Computed values

[HSE06 hybrid DFT] tetragonal BaNi2P4, Ni 2p3/2 core level: XPS binding energy referenced to E_F = 850.66 eV
[r2SCAN meta-GGA] Nb5N6 (P63/mcm), Nb 3d core level, reference: niobium, in space group 229: XPS binding energy referenced to E_F = 204.52 eV, shift in binding energy = 2.22 eV, initial-state BE shift = 2.18 eV, final-state contribution to the core-level shift = 0.04 eV
[r2SCAN meta-GGA] hexagonal TiB2, B 1s core level, reference: ZrB2, in space group 191: XPS binding energy referenced to E_F = 187.58 eV, shift in binding energy = -0.32 eV, initial-state BE shift = -0.38 eV, final-state contribution to the core-level shift = 0.06 eV
[r2SCAN meta-GGA] Ta3Al2C (P4132), Al 2p core level, reference: aluminium, in space group 225: XPS binding energy referenced to E_F = 72.36 eV, shift in binding energy = -0.34 eV, initial-state BE shift = -0.73 eV, final-state contribution to the core-level shift = 0.39 eV
[r2SCAN meta-GGA] In5Ga3 (Cmmm), In 3d core level, reference: indium, in space group 139: XPS binding energy referenced to E_F = 443.89 eV, shift in binding energy = -0.01 eV, initial-state BE shift = 0.00 eV, final-state contribution to the core-level shift = -0.01 eV
[r2SCAN meta-GGA] stannite-type Cu2HgSnTe4, Cu 2p core level, reference: copper, in space group 225: XPS binding energy referenced to E_F = 932.62 eV, shift in binding energy = -0.08 eV, initial-state BE shift = -0.71 eV, final-state contribution to the core-level shift = 0.63 eV
[HSE06 hybrid DFT] rock-salt ZrC (Fm-3m), C 1s core level: XPS binding energy referenced to E_F = 281.02 eV
[r2SCAN meta-GGA] SrIn3 (P63/mmc), In 3d core level, reference: indium, in space group 139: XPS binding energy referenced to E_F = 443.57 eV, shift in binding energy = -0.33 eV, initial-state BE shift = -0.23 eV, final-state contribution to the core-level shift = -0.09 eV
[HSE06 hybrid DFT] Ti2GeSi3 (C2221), Si 2p3/2 core level: XPS binding energy referenced to E_F = 99.01 eV
[r2SCAN meta-GGA] Co3NiSi8 (Pm-3m), Ni 2p core level, reference: NiAl, in space group 221: XPS binding energy referenced to E_F = 853.84 eV, shift in binding energy = 1.04 eV, initial-state BE shift = 0.86 eV, final-state contribution to the core-level shift = 0.18 eV
[r2SCAN meta-GGA] Pd2Al (Pnma), Pd 3d core level, reference: palladium, in space group 225: XPS binding energy referenced to E_F = 336.37 eV, shift in binding energy = 1.29 eV, initial-state BE shift = 0.64 eV, final-state contribution to the core-level shift = 0.66 eV
[r2SCAN meta-GGA] Yb3Pt3TlPb2 (Amm2), Pt 4f core level, reference: platinum, in space group 225: XPS binding energy referenced to E_F = 71.61 eV, shift in binding energy = 0.54 eV, initial-state BE shift = -0.24 eV, final-state contribution to the core-level shift = 0.78 eV